First-principles data

K₂AgAuS₂ (space group C2/m) / r²SCAN+rVV10 shifted to the HSE06 gap / refractive index along the b axis at 589 nm: 2.06 / refractive index for 589 nm light polarised at an angle of 31° to the a-axis: 2.31 / refractive index at 589 nm at 33° to the c axis: 2.50
C6H9ClN2O6S (space group P21) / r²SCAN+rVV10 shifted to the HSE06 gap / refractive index for 589 nm light polarised at an angle of 26° to the a-axis: 1.69 / refractive index along the b axis at 589 nm: 1.72 / refractive index at 589 nm at 22° to the c axis: 1.84
potassium triniobate (KNb₃O₈) (space group Pmmn) / r²SCAN shifted to the HSE06 gap / refractive index along the a axis at 589 nm: 1.98 / refractive index along the b axis at 589 nm: 2.08 / refractive index at 589 nm for light polarized along c: 1.99
Cs₂KBi₂Br₉ (space group P3̄m1) / r²SCAN+rVV10 shifted to the HSE06 gap / refractive index at 589 nm (E ⊥ c): 2.19 / refractive index at 589 nm for light polarized along c: 2.20
Rb₂BaH₄ (space group I4̄2d) / r²SCAN shifted to the HSE06 gap / refractive index at 589 nm (E ⊥ c): 1.83 / refractive index at 589 nm for light polarized along c: 1.85
Rb₂TlYCl₆ (space group P2₁/c) / r²SCAN+rVV10 shifted to the HSE06 gap / refractive index for 589 nm light polarised at an angle of 29° to the a-axis: 1.75 / refractive index at 589 nm at 61° to the c axis: 1.76 / refractive index along the b axis at 589 nm: 1.76
Na4BeP2 (space group R-3m) / r²SCAN shifted to the HSE06 gap / refractive index at 589 nm (E ⊥ c): 2.36 / refractive index at 589 nm for light polarized along c: 2.85
Cs2As3 (space group Fmmm) / r²SCAN+rVV10 shifted to the HSE06 gap / refractive index along the a axis at 589 nm: 1.57 / refractive index along the b axis at 589 nm: 2.09 / refractive index at 589 nm for light polarized along c: 1.13
Cs₂Ga₂O(BO₃)₂ (space group P2₁/c) / r²SCAN shifted to the HSE06 gap / refractive index along the b axis at 589 nm: 1.64 / refractive index at 589 nm at 27° to the c axis: 1.64 / refractive index for 589 nm light polarised at an angle of 41° to the a-axis: 1.65
Ca₃SiO₄Br₂ (space group P1̄) / r²SCAN shifted to the HSE06 gap / refractive index at 589 nm at 14° to the c axis: 1.79 / refractive index along the b axis at 589 nm: 1.80 / refractive index along a* (λ = 589 nm): 1.82
CeAgOTe (space group P4/nmm) / r²SCAN shifted to the HSE06 gap / refractive index at 589 nm (E ⊥ c): 2.71 / refractive index at 589 nm for light polarized along c: 2.80
KNa₅Bi₂ (space group P3m1) / r²SCAN+rVV10 shifted to the HSE06 gap / refractive index at 589 nm (E ⊥ c): 3.75 / refractive index at 589 nm for light polarized along c: 4.17
BaMn2Ti2O7 (space group Imm2) / r²SCAN+U shifted to the HSE06 gap / refractive index along the a axis at 589 nm: 2.16 / refractive index along the b axis at 589 nm: 2.10 / refractive index at 589 nm for light polarized along c: 2.11
FrZnCmSe3 (space group Cmcm) / r²SCAN+rVV10 shifted to the HSE06 gap / refractive index along the a axis at 589 nm: 2.53 / refractive index along the b axis at 589 nm: 2.38 / refractive index at 589 nm for light polarized along c: 2.54
SrHfTe₃ (space group C2/m) / r²SCAN shifted to the HSE06 gap with spin–orbit coupling / refractive index at 589 nm normal to the ab plane: 3.16 / refractive index along the b axis at 589 nm: 4.11 / refractive index along the a axis at 589 nm: 4.30
K₂MnS₂ (space group Ibam) / r²SCAN+rVV10 shifted to the HSE06 gap / refractive index along the a axis at 589 nm: 2.01 / refractive index along the b axis at 589 nm: 1.98 / refractive index at 589 nm for light polarized along c: 2.13